DFT results

Within r2SCAN+U, Pb3Mn3(TeO6)(PO4)2 (P321) is found to have a cell volume V of 337.2 Å³ and a number of formula units Z of 1.
MoRh8Ta (Cmmm) was studied in PET-OMat-S (machine-learned potential), where its cell volume V equals 292.2 Å³ and its number of atoms in the cell equals 20.
Within MACE-MPA-0 (machine-learned potential), CaO6Sc2Zr (P2_1/c) is found to have a cell volume V (20 atoms) of 262.7 Å³ and a volume per atom of 13.14 Å³.
Within SevenNet-l3i5 (machine-learned potential), CuAu-ordered GaInSb2 (P-4m2) is found to have a cell volume V of 132.5 Å³ and a number of formula units Z of 1.
Hf2In3Zr (Cmmm) was studied in HSE06, where its cell volume V equals 259.3 Å³ and its number of atoms in the cell equals 12.
Within PET-MAD-S 1.6 (machine-learned potential), RhBiSe (P213) is found to have a cell volume V (12 atoms) of 254.5 Å³ and a volume per atom of 21.21 Å³.
Ba2Mn2CuAs3 (P63/mmc) was studied in r²SCAN, where its cell volume V (16 atoms) equals 401.8 Å³.
Within r2SCANh, double perovskite Ba2O6WZn is found to have a cell volume V (40 atoms) of 533.6 Å³.
Pt3Sr2Zn (R-3m) was studied in PET-MAD-S 1.6 (machine-learned potential), where its cell volume V (hexagonal axes, Z = 3) equals 358.8 Å³ and its volume per atom equals 19.94 Å³.
Within r²SCAN, maricite NaMnPO4 (Pnma) (remark: not the ground state) is found to have a cell volume V (Z = 4) of 330.8 Å³.
Within optB88-vdW, LuOs2Si2 (I4/mmm) is found to have a cell volume V of 164.6 Å³, a number of formula units Z of 2 and a volume per atom of 16.46 Å³.
Within r²SCAN, Ba2Ca9Sr3 (Immm) is found to have a cell volume V (28 atoms) of 1420 Å³.
Within r²SCAN, vacancy-ordered double perovskite Cs2HfI6 is found to have a cell volume V of 1644 Å³, a number of formula units Z of 4 and a volume per atom of 45.67 Å³.
Rh3Sn (Pm-3m) was studied in PBEsol, where its cell volume V (4 atoms) equals 59.52 Å³.
CdFeLa2O6 (R-3) was studied in PBEsol (remark: doubtful), where its cell volume V (hexagonal axes, Z = 3) equals 377.7 Å³.
Sn2SeTe (Pmn21) was studied in r2SCAN+rVV10, where its cell volume V equals 238.9 Å³, its number of formula units Z equals 2 and its volume per atom equals 29.86 Å³.
Within PET-OMAD-S (machine-learned potential), Au2Ga3Zn (P-4m2) is found to have a cell volume V of 110.3 Å³, a number of formula units Z of 1 and a volume per atom of 18.38 Å³.
Au4Pb2Zr3 (P-62m) was studied in optB88-vdW, where its cell volume V (Z = 1) equals 189.1 Å³.
Within r²SCAN, Ca2ScRh4As3 (P-4m2) is found to have a cell volume V of 180.9 Å³ and a number of atoms in the cell of 10.
MoC2 (P6222) was studied in PET-OMat-S (machine-learned potential), where its cell volume V (9 atoms) equals 79.00 Å³.
Within r2SCAN+rVV10, BaThAsTe (R3m) is found to have a cell volume V (hexagonal axes) of 403.1 Å³, a number of formula units Z of 3 and a volume per atom of 33.59 Å³.
Hf4PdAl (I422) was studied in AM05, where its cell volume V equals 231.6 Å³, its number of formula units Z equals 2 and its volume per atom equals 19.30 Å³.
Within MACE-MPA-0 (machine-learned potential), Ge2O8SiSn (P-1) is found to have a cell volume V of 119.2 Å³ and a number of atoms in the cell of 12.
Within N12, AsGa5N4 (I-4m2) is found to have a cell volume V of 261.3 Å³ and a number of atoms in the cell of 20.